DFT results

[DFT (r2SCAN)] TaW3Mo4 (Pmm2): electronic DOS in a window of about ±0.2 eV centered on the Fermi energy = 0.441 states/eV per atom
[DFT (r2SCAN)] FeRhNi4 intermetallic (Amm2): electronic DOS in a window of about ±0.2 eV centered on the Fermi energy = 0.749 states/eV per atom, spin polarisation near the Fermi level = -68.77 %, largest on-site spin moment = 3.100 μB
[DFT (LDA)] Zr3Ir2RhAl3 intermetallic (P-62m): electronic DOS in a window of about ±0.2 eV centered on the Fermi energy = 0.584 states/eV per atom
[DFT (PBEsol)] ordered ScSe0.5S0.5(11-20) slab (R3m), 5.5 Å thick film: electronic DOS in a window of about ±0.2 eV centered on the Fermi energy = 0.669 states/eV per atom
[optB88-vdW] Zr3S2Se2Te2 (P3m1): electronic DOS in a window of about ±0.2 eV centered on the Fermi energy = 0.376 states/eV per atom
[optB88-vdW] Ti2HfSb (P4/mmm): electronic DOS in a window of about ±0.2 eV centered on the Fermi energy = 1.229 states/eV per atom, average Fermi velocity = 2.233 10⁵ m/s
[AM05] NbVPd2 intermetallic (P4/mmm), lattice parameters set to TaNbPd2 values: electronic DOS in a window of about ±0.2 eV centered on the Fermi energy = 0.976 states/eV per atom, average Fermi velocity = 3.706 10⁵ m/s
[hybrid DFT (HSE06)] CaSc2Pd2 intermetallic (P4/mbm), (100) facet, 3.9 Å thick film: electronic DOS in a window of about ±0.2 eV centered on the Fermi energy = 0.723 states/eV per atom
[DFT (PBEsol)] barium germanide (Ba3Ge4) (Immm), (100) facet, 8.5 Å thick film: electronic DOS in a window of about ±0.2 eV centered on the Fermi energy = 0.366 states/eV per atom
[DFT (r2SCAN)] Ga3PAs2 (P-3m1), lattice parameters set to In3PAs2 values: electronic DOS in a window of about ±0.2 eV centered on the Fermi energy = 0.598 states/eV per atom
[DFT (PBEsol)] scandium gallium phosphide (Sc2GaP) (Cmcm), (001) biaxial strain, ε∥ = +1%, ε⊥ = 0: electronic DOS in a window of about ±0.2 eV centered on the Fermi energy = 0.489 states/eV per atom, E_strained − E_unstrained = 2.400 meV/atom, direction-averaged in-plane stress σip (positive for tension) = 1.928 GPa
[DFT (PBEsol)] UOS(100) slab (P4/nmm), 5.6 Å thick film (remark: doubtful): electronic DOS in a window of about ±0.2 eV centered on the Fermi energy = 1.976 states/eV per atom, spin polarisation near the Fermi level = 94.52 %